SrCoGe3 (#107) / DFT (r2SCAN) / incompressibility 87 GPa
K2MnF5 (C2/c) / r²SCAN+U / MFA critical temperature Tc 97 K / θCW -98 K